Computed values

formula	space group	functional	result	measured
CdTlLiSe₃	Cm	r2SCAN+rVV10 shifted to the HSE06 gap	refractive index in the long-wavelength limit 2.64; high-frequency relative permittivity 6.96; n at 589 nm 3.00; Δn (long-wavelength limit) 0.073; Δn at 589 nm 0.115; energy at which direct absorption first reaches 1 per micrometre 1.48 eV	-
CuLuRb₂Cl₆	Fm-3m	r2SCAN+rVV10 shifted to the HSE06 gap	refractive index in the long-wavelength limit 1.76; high-frequency relative permittivity 3.10; n at 589 nm 1.79; Abbe's number 39; energy at which direct absorption first reaches 1 per micrometre 4.86 eV; calculated E_onset − Eg 0.38 eV	-
MnP₂S₆	C2/c	r2SCAN shifted to the HSE06 gap	refractive index in the long-wavelength limit 2.39; high-frequency relative permittivity 5.71; n at 589 nm 2.53; Δn (long-wavelength limit) 0.117; Δn at 589 nm 0.131; Abbe's number 12	-
ThLiKBr₆	P-31c	r2SCAN+rVV10 shifted to the HSE06 gap	refractive index in the long-wavelength limit 1.76; high-frequency relative permittivity 3.09; n at 589 nm 1.79; Δn (long-wavelength limit) 0.016; Δn at 589 nm 0.018; Abbe's number 33	-
UCuSr₂O₆	C2/m	r2SCAN shifted to the HSE06 gap	refractive index in the long-wavelength limit 2.07; high-frequency relative permittivity 4.30; n at 589 nm 2.14; Δn (long-wavelength limit) 0.105; Δn at 589 nm 0.143; Abbe's number 19	-
K2LaBiS4	P2/m	r2SCAN shifted to the HSE06 gap + spin-orbit coupling	refractive index in the long-wavelength limit 2.48; high-frequency relative permittivity 6.15; n at 589 nm 2.76; Δn (long-wavelength limit) 0.227; Δn at 589 nm 0.357; energy at which direct absorption first reaches 1 per micrometre 2.46 eV	-
CoTmO₃	Pnma	r2SCAN+U shifted to the HSE06 gap	refractive index in the long-wavelength limit 2.32; high-frequency relative permittivity 5.40; n at 589 nm 2.44; Δn (long-wavelength limit) 0.050; Δn at 589 nm 0.062; Abbe's number 13	-
SnGeOF₂	C2/m	r2SCAN+rVV10 shifted to the HSE06 gap	refractive index in the long-wavelength limit 1.99; high-frequency relative permittivity 3.97; n at 589 nm 2.07; Δn (long-wavelength limit) 0.140; Δn at 589 nm 0.176; Abbe's number 16	-
C16H12N2	P21/c	r2SCAN+rVV10 shifted to the HSE06 gap	refractive index in the long-wavelength limit 2.05; high-frequency relative permittivity 4.20; n at 589 nm 2.24; Δn (long-wavelength limit) 0.801; Δn at 589 nm 1.095; energy at which direct absorption first reaches 1 per micrometre 2.95 eV	-
Y₂S₃	C2/m	r2SCAN+rVV10 shifted to the HSE06 gap	refractive index in the long-wavelength limit 2.35; high-frequency relative permittivity 5.51; n at 589 nm 2.49; Δn (long-wavelength limit) 0.040; Δn at 589 nm 0.042; energy at which direct absorption first reaches 1 per micrometre 3.31 eV	Y2S3 (P21/m): refractive index = 2.61 (at 589 nm)
InMgYCl₆	P-31c	r2SCAN+rVV10 shifted to the HSE06 gap	refractive index in the long-wavelength limit 1.80; high-frequency relative permittivity 3.25; n at 589 nm 1.85; Δn (long-wavelength limit) 0.001; Δn at 589 nm 0.003; Abbe's number 24	-
SnGa₂MgAs₄	I-42m	r2SCAN+rVV10 shifted to the HSE06 gap	refractive index in the long-wavelength limit 3.24; high-frequency relative permittivity 10.5; n at 589 nm 3.84; Δn (long-wavelength limit) 0.017; Δn at 589 nm 0.058; energy at which direct absorption first reaches 1 per micrometre 1.24 eV	-
La₂O₅C	Cmcm	r2SCAN shifted to the HSE06 gap	refractive index in the long-wavelength limit 1.86; high-frequency relative permittivity 3.46; n at 589 nm 1.89; Δn (long-wavelength limit) 0.081; Δn at 589 nm 0.085; Abbe's number 46	-
Nb₂GdK₂RbO₈	P-3m1	r2SCAN shifted to the HSE06 gap	refractive index in the long-wavelength limit 1.78; high-frequency relative permittivity 3.18; n at 589 nm 1.81; Δn (long-wavelength limit) 0.067; Δn at 589 nm 0.071; Abbe's number 39	-
PdLa₂S₃	C2/c	r2SCAN+rVV10 shifted to the HSE06 gap	refractive index in the long-wavelength limit 2.74; high-frequency relative permittivity 7.52; n at 589 nm 3.12; Δn (long-wavelength limit) 0.118; Δn at 589 nm 0.342; energy at which direct absorption first reaches 1 per micrometre 1.80 eV	-
Ga₂BaTe₂Se₂	Cccm	r2SCAN+rVV10 shifted to the HSE06 gap	refractive index in the long-wavelength limit 2.55; high-frequency relative permittivity 6.52; n at 589 nm 2.80; Δn (long-wavelength limit) 0.321; Δn at 589 nm 0.440; energy at which direct absorption first reaches 1 per micrometre 2.73 eV	-
InLiCl₄	C2/m	r2SCAN+rVV10 shifted to the HSE06 gap	refractive index in the long-wavelength limit 1.80; high-frequency relative permittivity 3.25; n at 589 nm 1.83; Δn (long-wavelength limit) 0.054; Δn at 589 nm 0.059; Abbe's number 37	-
cuspidine-type Al₂Nd₄O₉	-	r2SCAN shifted to the HSE06 gap	refractive index in the long-wavelength limit 1.84; high-frequency relative permittivity 3.40; n at 589 nm 1.87; Δn (long-wavelength limit) 0.021; Δn at 589 nm 0.022; Abbe's number 45	-
C₁₀H₁₄S₂	C2/c	r2SCAN+rVV10 shifted to the HSE06 gap	refractive index in the long-wavelength limit 1.77; high-frequency relative permittivity 3.13; n at 589 nm 1.81; Δn (long-wavelength limit) 0.182; Δn at 589 nm 0.207; Abbe's number 28	-
GdK₃Si₂O₇	P6₃/mcm	r2SCAN shifted to the HSE06 gap	refractive index in the long-wavelength limit 1.62; high-frequency relative permittivity 2.62; n at 589 nm 1.63; Δn (long-wavelength limit) 0.001; Δn at 589 nm 0.001; Abbe's number 58	-
Cs2CeI4Br2	C2/m	r2SCAN+rVV10 shifted to the HSE06 gap	refractive index in the long-wavelength limit 2.02; high-frequency relative permittivity 4.08; n at 589 nm 2.27; Δn (long-wavelength limit) 0.091; Δn at 589 nm 0.248; energy at which direct absorption first reaches 1 per micrometre 2.18 eV	-
Bi₄La₂O₉	P-3c1	r2SCAN shifted to the HSE06 gap	refractive index in the long-wavelength limit 2.31; high-frequency relative permittivity 5.36; n at 589 nm 2.41; Δn (long-wavelength limit) 0.042; Δn at 589 nm 0.052; Abbe's number 19	-
ErLa₂K₃Se₆	C2/m	r2SCAN+rVV10 shifted to the HSE06 gap	refractive index in the long-wavelength limit 2.25; high-frequency relative permittivity 5.08; n at 589 nm 2.40; Δn (long-wavelength limit) 0.128; Δn at 589 nm 0.172; Abbe's number 11	-
Ca2ZnBiSb	Cmc21	r2SCAN+rVV10 shifted to the HSE06 gap	refractive index in the long-wavelength limit 3.57; high-frequency relative permittivity 12.8; n at 589 nm 4.49; Δn (long-wavelength limit) 0.103; Δn at 589 nm 0.516; energy at which direct absorption first reaches 1 per micrometre 0.65 eV	-